{"formula": "Fe2CoB2", "sg": "Immm, orthorhombic", "xc": "r²SCAN", "spectral width of the hyperbolic regime [eV]": 0.00, "mean imaginary part of the interband dielectric function from 800 to 2500 nm": 34}
{"formula": "Sn3Si3CGe5", "sg": "Cm", "case": "neutral Sn-on-Si antisite (site 1 of 3), 36-atom cell, from the pure elements", "xc": "HSE", "remark": "doubtful: it includes the strain energy of another functional's geometry", "formation enthalpy [eV]": 0.42}
{"formula": "Ba2TaN3", "sg": "C2/c, monoclinic", "xc": "r²SCAN", "remark": "without LO-TO splitting", "highest optical phonon frequency at Γ [cm⁻¹]": 948}
{"formula": "SrB2O4", "sg": "P21/c, monoclinic", "xc": "r2SCAN shifted to the HSE06 gap", "direct absorption onset at α = 1 μm⁻¹ [eV]": 8.35, "theoretical offset of the absorption onset above the band gap [eV]": 0.26, "direct absorption onset at α = 10 μm⁻¹ [eV]": 8.77, "direct contribution to the absorption coefficient at 589 nm [per μm]": 0.00, "η_max of an ideal 0.5 μm thick solar cell (direct transitions only) [%]": 0.0}
{"formula": "KSn5Br11", "sg": "C2/m, monoclinic", "xc": "r2SCAN+rVV10", "volume [Å³/atom]": 33.2}
{"formula": "La2Br5", "sg": "P21/m", "xc": "r2SCAN+rVV10", "upper limit of the phonon spectrum [cm⁻¹]": 192, "highest Γ-point LO phonon wavenumber [cm⁻¹]": 183, "⟨ωph⟩ [cm⁻¹]": 107, "Debye temperature from the mean lattice vibrational frequency [K]": 206, "largest phonon band gap [cm⁻¹]": 0, "phonon zero-point energy EZP [meV/atom]": 19.9}
{"formula": "Al2S3", "sg": "R-3c, rhombohedral", "xc": "r²SCAN", "C11 [GPa]": 193, "C12 [GPa]": 72.0, "C13 [GPa]": 56.6, "C33 [GPa]": 198, "C44 [GPa]": 53.2, "C14 [GPa]": -0.8}
{"formula": "TaMoSe2Te2", "sg": "P3m1, trigonal", "case": "neutral molybdenum vacancy (next to 3 Se and 3 Te), 36-atom cell, from the pure elements", "xc": "PET-OMat-S (machine-learned potential)", "remark": "doubtful: it includes the strain energy of another functional's geometry", "formation enthalpy [eV]": 3.21}